Computed values

With SOGGA11, we obtain for TiRhCo$_2$ (P4/mmm) a density of states within about 0.4 eV of the Fermi level of 1.471 states/eV per atom.

Calculations on Nb2Au (I4/mcm) with PBEsol yield a density of states within about 0.4 eV of the Fermi level of 1.014 states/eV per atom.

With PBEsol, we obtain for the point defect Si$_\text{In}$ (next to 11 Ag and 1 In) in Ag$_{13}$In$_3$ (Amm2) (1-in-6 replacement) a density of states within about 0.4 eV of the Fermi level of 0.267 states/eV per atom.

With SCAN+rVV10, we obtain for TiCoGe (P-6m2) a density of states within about 0.4 eV of the Fermi level of 0.586 states/eV per atom, a spin polarisation near the Fermi level of 11.14 % and a largest spin moment on one atom of 0.801 μB.

With r2SCAN+rVV10, we obtain for Mo2Re2S7Se (P3m1) (at 2 GPa) a density of states within about 0.4 eV of the Fermi level of 0.472 states/eV per atom.

With LDA, we obtain for the point defect Ru$_\text{Ta}$ in 1T-tantalum disulphide (25% Ru-doped) a density of states within about 0.4 eV of the Fermi level of 0.287 states/eV per atom.

With optB88-vdW, we obtain for Ca$_6$InGaO$_2$ (Fm$\bar{3}$m) a density of states within about 0.4 eV of the Fermi level of 0.571 states/eV per atom and a highest zone-centre vibration of the computed cell of 336.4 cm⁻¹.

Calculations on a neutral As vacancy (site 4 of 4) in Ga6NAs4Sb (Cm) (36-atom cell) with PBEsol yield a density of states within about 0.4 eV of the Fermi level of 0.156 states/eV per atom.

Calculations on the point defect B$_\text{i}^{0}$ in ScGe$_3$ (Cmcm) (32-atom simulation cell) with HISS yield a density of states within about 0.4 eV of the Fermi level of 0.223 states/eV per atom.

Calculations on NbSn$_3$Se$_6$Te$_2$ (P3m1) with r2SCAN+D3(BJ) yield a density of states within about 0.4 eV of the Fermi level of 0.575 states/eV per atom.

Calculations on TaTiSi$_4$ (P2/c) (under biaxial strain of +0.75% in the (100) plane) with r2SCAN+SOC yield a density of states within about 0.4 eV of the Fermi level of 0.277 states/eV per atom.

With optB88-vdW, we obtain for the point defect v$_\text{Mg}^{0}$ (next to 1 Al, 10 Mg and 1 Sn) in Mg$_{14}$AlSn (P312) (48-atom simulation cell) a density of states within about 0.4 eV of the Fermi level of 0.449 states/eV per atom.

With LDA, we obtain for CoPt$_2$Cu$_3$ (Cmcm) a density of states within about 0.4 eV of the Fermi level of 0.921 states/eV per atom, a spin polarisation near the Fermi level of -40.01 % and a largest spin moment on one atom of 1.157 μB.

Calculations on Y$_6$SiS$_5$ (C2/m) with r2SCAN yield a density of states within about 0.4 eV of the Fermi level of 0.367 states/eV per atom.

Calculations on the point defect Pb$_\text{Sr}$ (10-fold site) in SrRuO$_3$ (monostrontium ruthenate) (C222$_1$) (1-in-8 replacement) with r2SCAN yield a density of states within about 0.4 eV of the Fermi level of 0.572 states/eV per atom.

With MS0, we obtain for NbN (niobium(III) nitride) (Cmcm) a density of states within about 0.4 eV of the Fermi level of 0.285 states/eV per atom.

Calculations on Cd$_2$Ta$_3$O$_8$ (C2/m) (in the unit cell of Mg$_2$Ta$_3$O$_8$) with r2SCAN yield a density of states within about 0.4 eV of the Fermi level of 0.259 states/eV per atom.

With PBEsol, we obtain for Li substituting for Cu in TiNb3Co7Cu (R3m) (1 in 4) a density of states within about 0.4 eV of the Fermi level of 1.410 states/eV per atom.

Calculations on the point defect Ga$_\text{Al}$ in CaZn$_4$Al$_2$ (I4/mmm) (1-in-8 replacement) with HISS yield a density of states within about 0.4 eV of the Fermi level of 0.333 states/eV per atom.

Calculations on a neutral Ba vacancy in BaCuO2 (P4/mmm) (32-atom cell) with PBEsol yield a density of states within about 0.4 eV of the Fermi level of 0.665 states/eV per atom.

With HSEsol, we obtain for the point defect v$_\text{C}^{0}$ (next to 2 Si) in SnSi$_7$C$_2$ (Cm) (30-atom simulation cell) a density of states within about 0.4 eV of the Fermi level of 0.171 states/eV per atom.

With vdW-DF-cx, we obtain for MoReTe$_4$ (Pmmn) a density of states within about 0.4 eV of the Fermi level of 0.391 states/eV per atom.

With PBEsol, we obtain for Si substituting for As (next to 6 Hf) in HfTiAsP (P-6m2) (25% Si) a density of states within about 0.4 eV of the Fermi level of 0.450 states/eV per atom.

Calculations on NiAuCuIn (F$\bar{4}$3m) with PBEsol yield a density of states within about 0.4 eV of the Fermi level of 0.436 states/eV per atom.